Calculated properties

PBEsol run on CaMg2Ag2 in I4/mmm, no. 139 finished: B0 = 48 GPa
r2SCAN run on Hg2Ge2AsP3 in C2, no. 5, at a temperature of 600 K finished: κL along a = 0.90 W/m-K, lattice thermal conductivity κl in the b direction = 0.78 W/m-K, lattice thermal conductivity along [001] = 0.91 W/m-K
r2SCAN+rVV10 run on SrTe2F10 in C2/c, no. 15 finished: ω_max = 634 cm-1, highest LO phonon frequency at Γ = 634 cm-1, phonon band centre = 263 cm-1, Debye temperature θD from the average phonon frequency = 504 K, widest phononic band gap = 33 cm-1, E_ZPE = 48.9 meV/atom
r2SCAN run on LiVO2(TeO3) in P212121, no. 19 finished: stiffness coefficient c11 = 59.7 GPa, stiffness coefficient c12 = 15.7 GPa, stiffness coefficient c13 = 27.8 GPa, stiffness coefficient c22 = 81.1 GPa, stiffness coefficient c23 = 27.7 GPa, stiffness coefficient c33 = 80.0 GPa
r2SCAN run on GaAl4N2Sb3 in R3m finished: formation enthalpy = 0.0 eV/atom
HSE06 + SOC run on Cd4Te3Se in P-43m, no. 215, holes finished: Seebeck coefficient S at T = 300 K and doping concentration 1e+18 cm⁻³ = 472 uV/K, Seebeck coefficient S at T = 300 K and doping concentration 1e+19 cm⁻³ = 278 uV/K, Seebeck coefficient S at T = 300 K and doping concentration 1e+20 cm⁻³ = 111 uV/K, Seebeck coefficient S at T = 300 K and doping concentration 1e+21 cm⁻³ = 32 uV/K
r2SCAN run on barium chlorate in Fdd2, no. 43 finished: mean force-constant self-term for Ba = 88 N/m, mean force-constant self-term for Cl = 801 N/m, mean force-constant self-term for O = 272 N/m
r2SCAN run on Cs2CrF5 in P4/mmm (remark: doubtful) finished: reciprocal of the direction-averaged inverse hole effective mass = 8.296 m_0
r2SCAN run on cotunnite-type calcium difluoride finished: compressive thermal stress along a per unit temperature rise in a fixed cell at 300 K = 5.7 MPa/K, temperature derivative of thermal pressure in the b direction at 300 K = 4.6 MPa/K, thermal pressure slope ∂Pth/∂T along c at 300 K = 4.0 MPa/K
BEEF-vdW, with its ensemble's spread run on CdCl2-type nickel dichloride finished: formation enthalpy = -0.8 eV/atom [experiment: formation enthalpy = -305 kJ/mol (trigonal, 298 K)]
r2SCAN+rVV10 run on BaBi2As2 in R-3m, no. 166 finished: energy per unit area required to peel a layer from the bulk = 47.7 meV Å⁻², per-atom exfoliation energy = 179 meV/atom, monolayer density of states at the Fermi level = 0.77 per eV per atom, monolayer WF = 4.03 eV, single-layer thickness (outermost atoms, center to center) = 6.24 Å
HSE06 run on La3CoO6 in Cmc21, no. 36 finished: theoretical band gap = 3.3 eV
r2SCAN run on Y4NiPt3 in Pm finished: interband part of Im ε(ω) at a photon energy of 0.5 eV = 38, interband part of Im ε(ω) at a photon energy of 0.75 eV = 43, interband part of Im ε(ω) at a photon energy of 1 eV = 36, interband part of Im ε(ω) at a photon energy of 1.25 eV = 27, interband part of Im ε(ω) at a photon energy of 1.5 eV = 22, interband part of Im ε(ω) at a photon energy of 2 eV = 15
r2SCAN run on InGa2PAs2 in Cm, no. 8 finished: length of lattice vector a = 13.46 Å, lattice parameter b = 4.043 Å, length of lattice vector c = 5.756 Å, D_calc = 5.097 g/cm3, average distance from each atom to its closest neighbor = 2.433 Å, angle between the a and c axes of the conventional cell = 115.2 degrees
r2SCAN run on Hf2Pd4In3 in P-3m1, no. 164 finished: g(EF) = 0.49 per eV per atom
r2SCAN run on ZrTiSn in P4/nmm finished: ⟨q_Bader⟩(Zr) = 1.23 e, ⟨q_Bader⟩(Ti) = 0.75 e, ⟨q_Bader⟩(Sn) = -1.97 e
r2SCAN run on Co3GeSi2 in P6/mmm, no. 191 finished: interband part of Im ε(ω) at a photon energy of 3 eV = 8.0, interband part of Im ε(ω) at a photon energy of 5 eV = 10
r2SCAN run on Nb8O3(PO4)(P2O7)7 in P1, no. 1 finished: shortest P–O distance = 1.45 Å, shortest Nb–O distance = 1.69 Å
r2SCAN run on Mg4In5Ga in P-1, no. 2 finished: B0 = 48 GPa
HSE06 run on Ba4Nb4O11 in Cmmm, no. 65 finished: theoretical band gap = 0.0 eV
r2SCAN run on lanthanum oxysulphate in C2/c, no. 15, at a temperature of 600 K finished: a-axis lattice thermal conductivity of a single 100 nm grain = 1.2 W/m-K, lattice thermal conductivity along the b axis within a single 100 nm grain = 1.9 W/m-K, c-axis κph within one 100 nm crystallite = 2.0 W/m-K
PBEsol run on RbSrBi in P4/nmm, no. 129 finished: cell volume per atom = 46 A^3/atom
r2SCAN run on La6RuGa3 in P21/c, no. 14 finished: principal EFG component Vzz at the Ru site = -11.0 ×10²¹ V/m², asymmetry parameter of the electric field gradient at Ru = 0.10, magnitude of CQ(Ru) = 123 MHz, highest Ru NQR frequency = 36.8 MHz
r2SCAN+D4 run on copper(I) tetracyanoborate in P-43m, no. 215, -1.6% (001) biaxial strain finished: E_strained − E_unstrained = 0.546 meV/atom, mean in-plane stress (negative in compression) = -0.348 GPa
r2SCAN+U run on La2MoO6 in I41/acd, no. 142 finished: elastic shear modulus = 48 GPa, modulus of elasticity in tension = 125 GPa
HSE06 run on MnF4 in I41md finished: theoretical band gap = 3.9 eV
r2SCAN run on MgPdO3 in R-3 finished: lowest q = 0 optical phonon frequency ν_opt (minus sign if imaginary) = 234.9 cm-1, mean κ_lat (T = 300 K) = 21.42 W/m-K, phonon thermal conductivity perpendicular to the c-axis at 300 K = 23.84 W/m-K, lattice thermal conductivity κL along c at 300 K = 16.57 W/m-K, average κL at 300 K (isotopically pure) = 22.02 W/m-K
r2SCAN+rVV10 run on tetragonal BaS3 (100) grown on cubic GaAs (111)B finished: work of interfacial separation = 1.29 J m-2, shortest film–substrate distance = 2.20 Å, interfacial dipole shift = -0.217 eV
r2SCAN run on La6RuSn2 in P-62m, 119Sn Mössbauer spectrum finished: tin isomer shift referenced to SnO2 or CaSnO3 = 1.87 mm/s, QS(Sn) = 0.15 mm/s, asymmetry parameter of the electric field gradient at Sn = 0.00
r2SCAN run on La3Rh2AgIn3 in P31m, no. 157, neutral antisite Rh on the La sublattice, 27-atom host supercell, chemical potentials taken from the elemental phases finished: formation energy E_f = 2.4 eV
LDA run on Sn2As2STe4 in P-3m1, no. 164 finished: lowest q = 0 optical phonon frequency ν_opt (minus sign if imaginary) = 19.49 cm-1
r2SCAN run on tetragonal monostrontium ruthenate(101) in I4/mcm, no. 140, outermost layer SrO, subsurface O and, on the other side, outermost layer O, subsurface Ru finished: γ_avg = 1.64 J m-2, average of the principal surface stresses (mean of both faces, tension positive) = 0.6 N/m